Simulation summary

crystal; symmetry; method; formation energy per atom [eV per atom]
TaNb2Ni2Al7; Cm; MACE-MPA-0 (machine-learned potential); -0.3
HfAg3S4; P-43m; r2SCAN meta-GGA; -0.6
Ta5Al; Cmmm; MACE-MPA-0 (machine-learned potential); -0.1
B3Al2P2Sb3; R3m; r2SCAN+SOC; -0.1
BiThNSe2; P4/nmm; r2SCAN+rVV10; -1.3
Pd3Sn; Pmmn; DFT (PBEsol); -0.5
CaPAsO6; P312; SevenNet-0 (machine-learned potential); -2.1
W2MoTe2Se4; P3m1; r2SCAN+rVV10; -0.5